Calculated properties

V-Ni-Ga compound V₂NiGa (space group Immm) / DFT (r2SCAN) / volume of the conventional unit cell (8 atoms): 102.5 Å³
Ca₂PCl (space group R-3m) / optB88-vdW / volume of the conventional unit cell (hexagonal axes): 305.0 Å³ / number of formula units Z: 3 / volume per atom: 25.42 Å³
LaPdGe₂ (lanthanum palladium germanide) (space group Cmcm) / DFT (r2SCAN) / volume of the conventional unit cell: 338.7 Å³ / number of formula units Z: 4 / volume per atom: 21.17 Å³
CuGaSe2 (space group P3m1) / rev-vdW-DF2 / volume of the conventional unit cell (Z = 1): 92.11 Å³
TaGa (space group Cmmm) / PET-OMat-S (machine-learned potential) / volume of the conventional unit cell: 67.16 Å³ / number of formula units Z: 2
Co-Fe-Ni compound CoFeNi₂ (space group P4mm) / MEAM (force field) / volume of the conventional unit cell: 44.92 Å³ / number of atoms in the cell: 4
LuF₃ (lutetium fluoride) (space group P-3c1) / PET-MAD-S 1.6+D3(BJ) (machine-learned potential) / volume of the conventional unit cell: 258.7 Å³ / number of formula units Z: 6 / volume per atom: 10.78 Å³
Ge₄Sn₂SeTe₅ (space group P3m1) / DFT (PBEsol) / volume of the conventional unit cell: 323.9 Å³ / number of formula units Z: 1
AgGaSe₂O₈ (space group C2/m) / r2SCAN+D3(BJ)-ATM / volume of the conventional unit cell (Z = 2): 313.0 Å³
TaNb₂V₃N₆ (tantalum niobium vanadium nitride) (space group P-6) / PET-OMat-S (machine-learned potential) / volume of the conventional unit cell: 128.0 Å³ / number of atoms in the cell: 12
Zn₂SnSiO₆ (space group R3) / DFT (PBEsol) / volume of the conventional unit cell (hexagonal axes, 30 atoms): 304.8 Å³
HfSnSe₄ (hafnium tin selenide) (space group P4/mmm) / DFT (PBE) / volume of the conventional unit cell (6 atoms): 151.2 Å³
Ta-W-Pt compound Ta₂WPt (space group Ama2) / DFT (r2SCAN) / volume of the conventional unit cell (16 atoms): 268.1 Å³ / volume per atom: 16.76 Å³
Ti₂MoGe₆ (titanium molybdenum germanide) (space group C222) / DFT (r2SCAN) / volume of the conventional unit cell (18 atoms): 278.5 Å³ / volume per atom: 15.47 Å³
MgZnHfO₄ (magnesium zinc hafnium oxide) (space group Cm) / DFT (r2SCAN) / volume of the conventional unit cell (Z = 2): 179.0 Å³
Sc₄AsS₃ (space group I4/mmm) / DFT (r2SCAN) / volume of the conventional unit cell: 295.4 Å³ / number of formula units Z: 2